First-principles data

CaSn2S3 (P-3m1) by DFT-PBEsol -> cell volume V (6 atoms) 141.9 Å³
Nb11VO12 (I4/mmm) by r2SCAN+U -> cell volume V 593.8 Å³, number of formula units Z 2
high-temperature LiBH4 by DFT-r2SCAN -> cell volume V 109.7 Å³, number of atoms in the cell 12
SnGeO4 (P2_1/c) by rigid-ion Morse (force field) -> cell volume V 119.9 Å³, number of atoms in the cell 12, volume per atom 9.991 Å³